Simulation summary

crystal & space group & case & method & result \\
\hline
wurtzite aluminum nitride & No. 186 & Zn_Al–Mg_Al complex & r2SCAN & pairing energy ((Mg_Al–Zn_Al)^{+} formed from Mg_Al^{0} + Zn_Al^{+}, isolated defects minus complex) 0.18 eV; pairing energy ((Mg_Al–Zn_Al)^{0} formed from Mg_Al^{0} + Zn_Al^{0}, isolated defects minus complex) 0.21 eV; pairing energy ((Mg_Al–Zn_Al)^{-} formed from Mg_Al^{-} + Zn_Al^{0}, isolated defects minus complex) 0.17 eV; pairing energy ((Mg_Al–Zn_Al)^{2-} formed from Mg_Al^{-} + Zn_Al^{-}, isolated defects minus complex) -0.62 eV \\
dmitryivanovite (monocalcium aluminate) & - & point defect Li_Ca, site 4e at 0.47 0.24 0.15 & r2SCAN with HSE06 band edges & zero-phonon line (ZPL) for electron capture at q = 0 4.99 eV; Franck–Condon shift for electron capture at charge 0 1.64 eV; mean phonon energy E_ph for capture of an electron by the 0 charge state 65 meV; Huang–Rhys factor S (lower bound, electron capture, q = 0) 25.2; classical barrier for nonradiative electron capture in the 0 charge state 1.71 eV; luminescence band maximum for radiative capture of an electron by the defect with charge 0 3.35 eV \\
beta-Sn & I41/amd & -1.2% uniaxial strain along [100] & PET-OMat-S (machine-learned potential) & E(ε) − E(0) 0.108 meV per atom; σ (uniaxial, tension positive) -0.120 GPa \\
Th5CdSe4 & No. 87 & - & HSE06 & HSE06 bulk modulus 95 GPa; elastic shear modulus μ at the HSE06 level 27 GPa; HSE06 Young's modulus 73 GPa \\
Ag2PtY3 & No. 164 & - & r2SCAN & N(E_F) with SOC 0.47 per eV per atom \\
HfSn2 & Cmcm & - & PBEsol & electronic DOS in a window of about ±0.2 eV centered on the Fermi energy 0.364 states/eV per atom \\
PtLaP & No. 109 & - & r2SCAN & closest Pt–P contact distance 2.40 Å; closest La–Pt contact distance 3.18 Å \\
Ba2Br5 & No. 72 & - & r2SCAN & longest Br–neighbour distance in the first coordination sphere 3.933 Å \\